Formula & Space group & Functional & Result \\
\hline
Pt$_{2}$RuLa$_{3}$ & P4/mmm & r2SCAN & unit-cell volume 142.3 Å³; number of formula units Z 1 \\
zinc oxide (ZnO) & P4$_{2}$/mnm & PBE+D3(BJ) & volume of the conventional unit cell 100.8 Å³; number of atoms in the cell 8 \\
Sc3PbC & Pm-3m & PBE & unit-cell volume 94.59 Å³; number of formula units Z 1 \\
hafnium germanate (HfGeO$_{4}$) & I4$_{1}$/amd & r2SCAN & cell volume 276.5 Å³; number of atoms in the cell 24; volume per atom 11.52 Å³ \\
CdZr3N & Cmcm & r²SCAN+D3(BJ)-ATM & cell volume 363.5 Å³; number of formula units Z 4 \\
AlCuAg & F-43m & PBE & volume of the conventional unit cell 209.0 Å³; number of formula units Z 4 \\
VWIrCu & Pmmm & MS0 & unit cell volume (4 atoms) 53.47 Å³; volume per atom 13.37 Å³ \\
Ti$_{2}$KF$_{7}$ & I4/mmm & r²SCAN+U & cell volume (Z = 2) 254.6 Å³; volume per atom 12.73 Å³ \\
BeTi$_{7}$B$_{8}$C$_{2}$ & P-3m1 & r2SCAN & cell volume V (Z = 1) 171.0 Å³; volume per atom 9.500 Å³ \\
Mo$_{2}$WSe$_{2}$S$_{16}$ & P312 & HSE06+D3 & volume of the conventional unit cell 1521 Å³; number of formula units Z 3 \\
aluminum antimonide (AlSb) & - & PBEsol & unit cell volume (8 atoms) 234.7 Å³ \\
yttrium iodide (YI$_{3}$) & R-3 & PBE+D3(BJ) & unit cell volume (hexagonal axes, 24 atoms) 988.6 Å³ \\
ScCuBe$_{2}$Te$_{4}$ & Aem2 & PBEsol & unit cell volume 820.5 Å³; number of atoms in the cell 32 \\
Hg$_{3}$S$_{2}$Te & Cc & PBEsol & conventional cell volume (24 atoms) 678.7 Å³ \\
InHg$_{2}$CuSe$_{4}$ & I-42m & r²SCAN+rVV10 & volume of the unit cell 424.6 Å³; number of atoms in the cell 16 \\
AuSrSbTe$_{3}$ & P2$_{1}$/m & PBEsol & cell volume 364.0 Å³; number of atoms in the cell 12; volume per atom 30.34 Å³ \\
Sc$_{3}$Te$_{2}$S & Immm & r2SCAN & cell volume V 275.0 Å³; number of atoms in the cell 12 \\
Mg2HfAu2Ga2 & R-3m & r2SCAN & unit cell volume (hexagonal axes) 388.6 Å³; number of atoms in the cell 21 \\
CsAgHg2Si2Te6 & P-1 & r²SCAN+rVV10 & unit cell volume 854.9 Å³; number of formula units Z 2; volume per atom 35.62 Å³ \\
NiRhCo2 & R-3m & PBE & cell volume (hexagonal axes, 12 atoms) 143.6 Å³ \\
GaMo$_{3}$C$_{2}$ & P6$_{3}$/mmc & HSE03 & unit cell volume 146.6 Å³; number of atoms in the cell 12; volume per atom 12.21 Å³ \\
AgAuSc & P4/mmm & HSE06 & unit cell volume (Z = 2) 111.1 Å³ \\
BaAsSi & P-6m2 & r2SCAN & unit cell volume (3 atoms) 83.41 Å³ \\
BaSn2(OH)6 & R-3 & r2SCAN & conventional cell volume (hexagonal axes) 628.2 Å³; number of formula units Z 3 \\
Ti5Cu8Zn3 & Pm-3m & PBEsol & unit-cell volume (Z = 1) 211.8 Å³; volume per atom 13.24 Å³ \\
Tm$_{2}$GeTe$_{4}$ & P2/c & r²SCAN+rVV10 & unit cell volume (Z = 2) 440.2 Å³; volume per atom 31.44 Å³ \\
hexagonal tantalum disilicide & - & r2SCAN & cell volume 129.9 Å³; number of formula units Z 3; volume per atom 14.43 Å³ \\
AuPt$_{5}$ & P4/mmm & MS1 & unit cell volume 90.71 Å³; number of formula units Z 1 \\
TiLaSbO$_{6}$ & P312 & PBE & unit cell volume (9 atoms) 125.5 Å³; volume per atom 13.95 Å³ \\
InScYN$_{3}$ & P3m1 & PET-MAD-S 1.6 (machine-learned potential) & unit cell volume (6 atoms) 76.84 Å³ \\
Ca$_{2}$(OH)$_{4}$·3H$_{2}$O & C2 & r2SCAN & unit cell volume 349.2 Å³; number of atoms in the cell 38 \\
CdZn2STe2 & I-4m2 & Stillinger-Weber (force field) & cell volume (Z = 2) 323.3 Å³; volume per atom 26.95 Å³ \\